compound; space group; system; method; remark; result
zinc diphosphide (ZnP2); #164; -; r2SCAN+rVV10; -; lowest optical phonon frequency at Γ (imaginary shown as negative) 134.9 cm⁻¹
CsSb2F11; #14; -; r2SCAN; -; bulk modulus B0 10 GPa
interstitial Cl at the NiSi(101)/Si(111) interface; -; 1.95×10¹⁴/cm²; HSE06; "another sort of site lies lower; a lone dopant may differ; an idealized interface; the same calculation in r2SCAN failed its lab check"; "segregation energy from bulk Si -2.28 eV; energy of segregation to the interface from within NiSi -4.64 eV; dopant energy difference (NiSi interior minus Si interior) 2.37 eV; ΔSBH for electrons (doped − undoped) 0.27 eV"
LaAuGe0.75Sn0.25; #186; randomly mixed alloy; r2SCAN; -; "enthalpy of mixing 9.2 meV/atom; regular solution parameter Ω 0.148 eV per shared site; theoretical density 9.45 g/cc; excess volume relative to Vegard's law 0.3 %"